crystal & symmetry & functional & unit-cell volume (20 atoms) [Å³] \\
\hline
monoclinic Ba1 Hf1 Pb1 S6 Ti1 & P2$_1$/m & DFT (r2SCAN) & 463.6 \\